1. Pt$_{2}$B(0001)/Mg$_{4}$Nb$_{2}$O$_{9}$(0001): r2SCAN+rVV10 with HSE06 band edges (remark: this method failed a lab check: a barrier's change between two metals on one substrate) n-type Schottky barrier 2.36 eV, p-type Schottky barrier 2.88 eV